Simulation summary

Pb1 Pd5 Si1 (P4/mmm, No. 123) by r²SCAN → plasma frequency 3.27 eV, rms Fermi velocity 6.72 ×10⁵ m/s, resistivity times mean free path 33.0 ×10⁻¹⁶ Ω m², lowest plasma frequency 3.19 eV, highest plasma frequency 3.44 eV, resistivity times mean free path along best axis 27.7 ×10⁻¹⁶ Ω m²